Task: estimate the r²SCAN+rVV10 result for Fe6SiC2F6 (space group P-31m).
Answer: theoretical density 4.861 g/cm3, mean NN distance 2.052 Å, cell length a 5.377 Å, cell length c 6.838 Å and ⟨dNN⟩ (Fe site, 6-fold coordination) 2.152 Å

Task: estimate the r²SCAN+rVV10 with HSE06 band edges result for O_Cl in SrSn2Cl6·5H2O (space group C2/c) (8f site at (0.14, 0.17, 0.96)).
Answer: emission linewidth at 300 K for electron capture by the 0 charge state 0.72 eV

Q: What does r²SCAN+rVV10 give for AcAgTeSe (space group R-3m)?
A: The nearest-neighbour Ag–Te distance is 2.91 Å and the nearest-neighbour Ac–Se distance is 3.00 Å.

Q: What does r²SCAN+rVV10 shifted to the HSE06 gap give for RbBaAsSe4 (space group P21/m)?
A: The 589 nm refractive index for polarization 47° off the c-axis is 2.42, the n(589 nm) at 28° from the a axis is 2.48 and the index of refraction along b at a wavelength of 589 nm is 2.62.

Task: estimate the r²SCAN+rVV10 with HSE06 band edges result for Fd-3m C(100) on Ibam Ba2ZnSb2(010).
Answer: valence band offset (C relative to Ba2ZnSb2) -1.06 eV and conduction band offset (C relative to Ba2ZnSb2) 3.63 eV

Q: What does DFT (PBEsol) give for IrPt (space group R-3m)?
A: The in-plane ρ0 × λ (⊥ c) is 4.372 10⁻¹⁶ Ω m² and the ρ0λ along c is 3.873 10⁻¹⁶ Ω m².

Task: estimate the r2SCAN meta-GGA result for the (221) face of Th3In2C (space group P4132).
Answer: E_surf 1.05 J/m2

Task: estimate the r²SCAN with HSE06 band edges result for La on Sr's site in scheelite SrWO4 (space group I41/a) (remark: further charges may be stable).
Answer: unpaired electron count at charge +1 0.00 and unpaired electron count at charge 0 1

Task: estimate the r2SCAN meta-GGA result for Hf2Zr3Sb3 (space group P63/mcm).
Answer: Fermi-level DOS including spin-orbit effects 0.68 per eV per atom

Q: What does r2SCAN meta-GGA give for Ag2Au5Al (space group Pbam)?
A: The volume-normalized absorption cross section of a small nanosphere in water (400–700 nm) is 27 μm²/μm³ and the volume-normalized absorption cross section of a small nanosphere in water (700–1350 nm) is 1.9 μm²/μm³.

Q: What does r2SCAN meta-GGA give for La3In2Ge (space group P-3m1)?
A: The avg. Bader charge (La) is 1.23 e, the avg. Bader charge (In) is -1.01 e and the avg. Bader charge (Ge) is -1.66 e.

Task: estimate the r2SCAN meta-GGA result for Ca3Zn2Ga (space group P4/mmm).
Answer: ε2^inter(0.5 eV) 65, ε2^inter(0.75 eV) 30, ε2^inter(1 eV) 13, ε2^inter(1.25 eV) 8.7, ε2^inter(1.5 eV) 8.0 and ε2^inter(2 eV) 9.1